Simulation summary

L12 NiAu3 by EAM (force field) → unit cell volume 62.37 Å³, number of formula units Z 1
tetragonal MgHgZn2Te4 [P-4m2] by PET-OMAD-S+D3(BJ) (machine-learned potential) → cell volume V (8 atoms) 237.8 Å³
PdBr2 [R-3m] by rev-vdW-DF2 → unit cell volume (hexagonal axes, 9 atoms) 213.9 Å³, volume per atom 23.77 Å³
monoclinic SnGe3C4 [C2/m] by DFT (r2SCAN) → conventional cell volume 427.9 Å³, number of formula units Z 4
tetragonal MgSnSeTe [P4/mmm] by DFT (LDA) → conventional cell volume 103.3 Å³, number of formula units Z 1
tetragonal Rb5CuO2Te [P4/mmm] by DFT (r2SCAN) → volume of the conventional unit cell 295.4 Å³, number of formula units Z 1
Ge3C [Imm2] by r2SCAN+SOC → cell volume V 275.6 Å³, number of formula units Z 4, volume per atom 17.22 Å³
orthorhombic Cs2H2FCl3 [Fmm2] by PET-MAD-S 1.6+D3(BJ) (machine-learned potential) → unit-cell volume 867.8 Å³, number of atoms in the cell 32, volume per atom 27.12 Å³
tetragonal Li4OBr2 [I4/mmm] by hybrid DFT (HSE06) → volume of the conventional unit cell 210.5 Å³, number of formula units Z 2, volume per atom 15.03 Å³
δ-MoN [P63mc] by DFT (PBEsol) → cell volume 157.6 Å³, number of atoms in the cell 16
Cd3FeC4O12 [P-1] by PBE+U → volume of the unit cell 231.4 Å³, number of formula units Z 1
InBSb2 [P-4m2] by DFT (r2SCAN) → unit cell volume (Z = 1) 103.8 Å³
NO2 [P21/m] by r2SCAN+D4 → unit-cell volume (12 atoms) 159.7 Å³
tetragonal Fe4Ni [I4/m] by PET-OMat-S (machine-learned potential) → unit cell volume (10 atoms) 115.7 Å³
monoclinic Mn5Al2Si3 [P21] by DFT (r2SCAN) → conventional cell volume (40 atoms) 508.0 Å³, volume per atom 12.70 Å³
rhombohedral Ba2SrIn3Sn3H3 [R3] by DFT (r2SCAN) → volume of the conventional unit cell (hexagonal axes) 942.2 Å³, number of formula units Z 3